Calculated properties

LaCuAl3 (I4mm); r2SCAN; maximum phonon energy: 42 meV
CsK5F6 (C2/m); r2SCAN; hull distance: 19 meV/atom; energy of cohesion: 3.75 eV/atom; density: 3.03 g/cm^3